Computed values

Gd2Ni7 in R-3m by r²SCAN → Bader partial charge averaged over Gd sites 1.43 e, Bader partial charge averaged over Ni sites -0.41 e
AcCl3 in P63/m by r2SCAN+rVV10 → Bader partial charge averaged over Ac sites 2.27 e, Bader partial charge averaged over Cl sites -0.76 e
π-ErBO3 by r²SCAN → Bader partial charge averaged over Er sites 2.26 e, Bader partial charge averaged over B sites 2.44 e, Bader partial charge averaged over O sites -1.57 e
cubic K3Sb by r2SCAN+rVV10 → Bader partial charge averaged over K sites 0.70 e, Bader partial charge averaged over Sb sites -2.11 e